Formula  Space group  Theory  Result
BaCdO2  Pnma  r2SCAN  elastic modulus c44 37.6 GPa; elastic modulus c55 33.9 GPa; elastic modulus c66 38.3 GPa
CrTaO₄  No. 14  r2SCAN+U  elastic modulus c11 348 GPa; elastic modulus c12 192 GPa; elastic modulus c13 146 GPa; elastic modulus c22 307 GPa; elastic modulus c23 174 GPa; elastic modulus c33 410 GPa
Ba₃Mn₂IrO₉  No. 166  r2SCAN+U  elastic modulus c11 206 GPa; elastic modulus c12 68.5 GPa; elastic modulus c13 50.1 GPa; elastic modulus c33 235 GPa; elastic modulus c44 37.0 GPa; elastic modulus c14 0.4 GPa
RbAgHfTe₃  No. 11  r2SCAN+rVV10  elastic modulus c11 29.0 GPa; elastic modulus c12 13.7 GPa; elastic modulus c13 25.7 GPa; elastic modulus c22 66.7 GPa; elastic modulus c23 22.1 GPa; elastic modulus c33 49.7 GPa
AuNbF₁₀  No. 2  r2SCAN+rVV10  elastic modulus c24 -0.1 GPa; elastic modulus c25 1.5 GPa; elastic modulus c26 0.6 GPa; elastic modulus c34 1.0 GPa; elastic modulus c35 0.0 GPa; elastic modulus c36 -0.5 GPa
Co₂IrSb₆  No. 162  r2SCAN  elastic modulus c11 186 GPa; elastic modulus c12 69.4 GPa; elastic modulus c13 78.5 GPa; elastic modulus c33 130 GPa; elastic modulus c44 78.0 GPa; elastic modulus c15 7.1 GPa
PdAuZn₂  No. 123  r2SCAN  elastic modulus c11 150 GPa; elastic modulus c12 148 GPa; elastic modulus c13 143 GPa; elastic modulus c33 154 GPa; elastic modulus c44 62.9 GPa; elastic modulus c66 71.4 GPa
olivine-type Na₂ZnCl₄  -  r2SCAN  elastic modulus c44 9.7 GPa; elastic modulus c55 9.8 GPa; elastic modulus c66 7.6 GPa